DFT results

Q: What does DFT-PBEsol give for the strontium hafnium titanium oxide Sr2HfTiO6 in #87?
A: The cell volume V is 252.2 Å³ and the number of formula units Z is 2.

Q: What does DFT (r2SCAN) give for the cesium indium gallium selenide Cs2InGaSe4 in #5?
A: The cell volume V is 588.5 Å³ and the number of formula units Z is 2.

Q: What does DFT (r2SCAN) give for wurtzite-stannite Cu2MnSiSe4?
A: The unit cell volume (16 atoms) is 347.0 Å³.

Q: What does DFT-PBE give for the lithium iron nitride Li3FeN2 in #72?
A: The conventional cell volume (Z = 4) is 218.9 Å³.

Task: estimate the r2SCAN+rVV10 result for the rubidium rhenium sulfide Rb4Re6S13 in #15.
Answer: conventional cell volume (92 atoms) 2230 Å³

Q: What does vdW-DF-cx give for LaBiOS2 in #129?
A: The unit cell volume is 223.9 Å³ and the number of formula units Z is 2.

Task: estimate the DFT (r2SCAN) result for the barium titanium oxide Ba4Ti3O10 in #42.
Answer: unit-cell volume (Z = 4) 952.0 Å³

Task: estimate the r2SCAN+rVV10 result for Ge4TeSe3 in Pm.
Answer: cell volume 197.0 Å³ and number of formula units Z 1

Q: What does DFT-PBEsol give for the lead bismuth selenide Pb7Bi4Se13 in #12?
A: The volume of the conventional unit cell (48 atoms) is 1373 Å³.

Task: estimate the PBEsol+D3 result for PbSi3C2Ge2 in #156.
Answer: cell volume V 138.9 Å³, number of atoms in the cell 8 and volume per atom 17.36 Å³

Task: estimate the hybrid DFT (HSE06) result for the actinium zirconium oxide Ac2Zr2O7 in #4.
Answer: unit cell volume 664.4 Å³ and number of formula units Z 4

Task: estimate the DFT (r2SCAN) result for RbCaH3 in Pm-3m.
Answer: cell volume V 92.05 Å³ and number of atoms in the cell 5